[r²SCAN+U+rVV10] trigonal Cl6TiV2 (No. 162): E_f = -1.71 eV atom⁻¹
[DFT (r2SCAN)] monoclinic NbO4Pd (No. 14): E_f = -1.85 eV atom⁻¹
[MACE-MPA-0 (machine-learned potential)] orthorhombic Li2O (No. 62): E_f = -1.83 eV atom⁻¹ [lab value: Li2O (cubic, Fm-3m): formation enthalpy = -597.9 kJ/mol (298.15 K)]
[DFT (r2SCAN)] tetragonal Hf2NPtV (No. 123): E_f = -1.26 eV atom⁻¹
[r²SCAN+U] tetragonal NbO6Ra2V (No. 139): E_f = -3.04 eV atom⁻¹
[DFT (r2SCAN)] orthorhombic AlMg14Y (No. 38): E_f = -0.02 eV atom⁻¹
[DFT (PBEsol)] cubic CuLiSb (No. 216): E_f = -0.31 eV atom⁻¹
[PBEsol+D3(BJ)] Bi8Te3 (R-3m) (remark: doubtful: it includes the strain energy of another functional's geometry): E_f = -0.08 eV atom⁻¹
[DFT (r2SCAN)] tetragonal CuPt2W (No. 123): E_f = -0.27 eV atom⁻¹
[DFT (r2SCAN)] tetragonal O6PdScTe (No. 102): E_f = -1.65 eV atom⁻¹
[DFT (PBEsol)] orthorhombic Al4CuNi4Pt (No. 38): E_f = -0.60 eV atom⁻¹
[r²SCAN+rVV10] tetragonal AlHf4Si (No. 97): E_f = -0.56 eV atom⁻¹
[PET-OMat-S (machine-learned potential)] RuNiPt2 (Fm-3m): E_f = 0.22 eV atom⁻¹
[DFT (r2SCAN)] orthorhombic Ag12Al5B (No. 38): E_f = 0.12 eV atom⁻¹
[DFT (PBEsol)] Mo3Mn3Ir3Si2Ge (Imm2): E_f = -0.33 eV atom⁻¹
[hybrid DFT (HSE06)] PtCoSi (P4/nmm): E_f = -0.43 eV atom⁻¹
[DFT (r2SCAN)] tetragonal AlK2O4Sc (No. 82): E_f = -2.85 eV atom⁻¹
[r²SCAN+rVV10] monoclinic C11H9N5O8 (No. 9): E_f = -0.23 eV atom⁻¹
[rev-vdW-DF2] trigonal C6Ge2Si5Sn3 (No. 156): E_f = 0.35 eV atom⁻¹
[DFT (r2SCAN)] trigonal AcF6LiZn (No. 149): E_f = -3.53 eV atom⁻¹
[DFT (r2SCAN)] tetragonal AgIn8Mg5 (No. 82): E_f = -0.05 eV atom⁻¹
[DFT (PBEsol)] monoclinic BaMgSn2Te4 (No. 10): E_f = -0.70 eV atom⁻¹
[DFT (PBEsol)] rhombohedral Cu4MgTi3 (No. 166): E_f = -0.06 eV atom⁻¹
[HSE06+D3] AgBi7O8Cl8 (P4mm): E_f = -1.14 eV atom⁻¹